CdZnPb2As4 [I-4, #82]
functional: r2SCAN+rVV10
unit cell volume: 445.6 Å³
number of formula units Z: 2
volume per atom: 27.85 Å³